Compound, Space group, Functional, Result
Zn₄Ca, I4/mmm, r²SCAN, nearest neighbours (Zn–Zn) 2.48 Å; nearest neighbours (Ca–Zn) 3.18 Å
PdV, P4/mmm, PBEsol, elastic Debye temperature 467.4 K